Calculated properties

Within DFT-r2SCAN, the Ba-Mg-Ag-Al compound BaMgAgAl (R3m) is found to have an interband ε2 at 0.5 eV of 39, an interband ε2 at 0.75 eV of 51, an interband ε2 at 1 eV of 33, an interband ε2 at 1.25 eV of 20, an interband ε2 at 1.5 eV of 15 and an interband ε2 at 2 eV of 8.5.
Within DFT-r2SCAN, Sc2RhB6 (scandium rhodium boride) (Pbam) is found to have an interband ε2 at 3 eV of 15 and an interband ε2 at 5 eV of 8.4.